DFT results

Task: estimate the rev-vdW-DF2 result for V₂WMoS₈ [P-6m2].
Answer: volume of the unit cell 209.7 Å³, number of atoms in the cell 12 and volume per atom 17.47 Å³